Simulation summary

crystal  symmetry  functional  plasma frequency [eV]  root mean square (RMS) electron velocity on the Fermi surface [×10⁵ m/s]  ρ_0λ product [×10⁻¹⁶ Ω m²]  minimum unscreened plasma frequency [eV]  max. plasma freq. [eV]  ρλ along the most favorable axis [×10⁻¹⁶ Ω m²]
BaIr2Ge2  I4/mmm  DFT (r2SCAN)  3.06  6.17  33.4  2.60  3.81  24.1
U₂Ru₃Be  R3̄m  DFT (r2SCAN)  3.17  2.45  14.0  2.70  3.95  9.44
ScMn₂Co₉  R3̄m  DFT (r2SCAN)  4.31  3.27  12.1  4.17  4.37  11.4
Sr2Zn  Pnma  DFT (r2SCAN)  2.04  2.71  35.0  1.47  2.72  21.8
ZrSb  Cmcm  DFT (r2SCAN)  2.03  2.40  31.3  1.90  2.19  27.7
CoPdPt₂  R3̄m  DFT (r2SCAN)  6.84  5.64  6.74  4.15  7.85  5.10
YCr₂Fe₁₀  Immm  DFT (r2SCAN)  2.49  2.56  23.3  2.19  2.75  21.0